DFT-HSE06 predicts that C24H24FeN6O2S2 (space group P-1) has a calculated bandgap energy of 2.22 eV.
HSE06 with spin–orbit coupling predicts that electron transport in MoO3 (space group Cmcm) has a thermopower at room temperature for a doping level of 1e+18 cm⁻³ of -576 μV/K, a thermopower at room temperature for a doping level of 1e+19 cm⁻³ of -383 μV/K, a thermopower at room temperature for a doping level of 1e+20 cm⁻³ of -210 μV/K and a thermopower at room temperature for a doping level of 1e+21 cm⁻³ of -54 μV/K.
r2SCAN+rVV10 predicts that NaTl2InI4 (space group P2/m) has a VB1–VB2 splitting of 1.88 eV.
r2SCAN with HSE06 band edges predicts that V(Zn) in Zn3WN4 (space group Pmn21) (Wyckoff 2a, (x, y, z) = (0, 0.17, 0), μi fixed by the compound's decomposition products) (remark: further charges may be stable) has a defect formation energy E^f for a mid-gap Fermi level of 2.89 eV.
DFT-r2SCAN gives ZnGaAlS4 (space group I-4) a square root of the c-axis mean-square displacement (MSD) of S at 298 K of 0.093 Å and a u_rms,⊥c(S, 298 K) of 0.093 Å.
DFT-HSE06 gives Y(i) in KY3F10 (space group Fm-3m) a (+2/+3) CTL above the VBM of 6.59 eV, a (+2/+3) CTL below the CBM of 2.57 eV, a (+1/+2) CTL above the VBM of 7.17 eV, a (+1/+2) CTL below the CBM of 1.99 eV, a (0/+1) CTL above the VBM of 8.34 eV and a (0/+1) CTL below the CBM of 0.82 eV.
r2SCAN with HSE06 band edges predicts that interstitial O in CdSO4·H2O (space group P21/c) (in the growth that favours it most) has a charge-state +1 formation energy (EF at the VB maximum) of 2.14 eV, a charge-state 0 formation energy (EF at the VB maximum) of 3.19 eV, a charge-state -1 formation energy (EF at the VB maximum) of 6.35 eV and a charge-state -2 formation energy (EF at the VB maximum) of 10.35 eV.
DFT-r2SCAN gives Li2Mg3Au2Cd (space group P-4m2) a calculated bandgap energy of 0.00 eV.